First-principles data

| formula | space group | system | measured | functional | remark | result |
|---|---|---|---|---|---|---|
| CsBeCl3 | C2/m | - | - | r2SCAN+rVV10 | - | band gap pressure coefficient 251 meV/GPa; calculated derivative of the band gap with respect to ln V -4.01 eV; calculated direct-gap volume deformation potential aV -2.82 eV; bulk modulus 16.0 GPa |
| NaCl-type indium(II) selenide | - | - | InSe (phase not stated): formation enthalpy -0.6115 eV/atom (powder, 298.15 K, uncertainty 13 kJ/mol, auxiliary data not documented, oxygen combustion calorimetry) | HSE06+D3(BJ) | doubtful: it includes the strain energy of another functional's geometry | formation energy from the elements -0.50 eV atom⁻¹ |
| CaMnNiAs2 | I-4m2 | - | - | DFT (r2SCAN) | - | interband ε2 averaged over 800–2500 nm 21 |
| RaAl2Br6 | R3 | - | - | MS1 | doubtful | hole effective mass (harmonic mean over directions) 2.178 m₀ |
| Ba3MnSb2O9 | C2/c | at 300 K | - | r2SCAN+U | - | cubic-to-harmonic force ratio in percent at classical thermal displacements 17; percent of heat-carrying phonon scattering due to four-phonon processes 20; off-diagonal contribution to lattice thermal conductivity in percent 26 |
| YNb0.25Ta0.75O4 | C2/c | substitutionally disordered alloy | - | hybrid DFT (HSE06) | - | band gap from the valence band maximum to the conduction band edge near k = (0.01, 0.11, 0.35) 5.49 eV; band gap from the valence band maximum to the conduction band edge near k = (0, 0.85, 0) 5.52 eV; band gap from the valence band maximum to the conduction band edge near k = (0.77, 0, −0.37) 5.53 eV; band gap from the valence band maximum to the conduction band edge near k = (0.21, 1, −0.29) 5.70 eV |
| SrO | - | Sr migration by the vacancy mechanism, rock-salt, charge -2 | - | CCSD(T) embedded in RPA+ | not checked against measurements | energy barrier of the shortest elementary jump (3.65 Å) 1.93 eV |
| Mg2Ag6B | Fm-3m | - | - | DFT (LDA) | - | frequency of the lowest Γ-point optical mode (negative values denote imaginary frequencies) 66.30 cm-1 |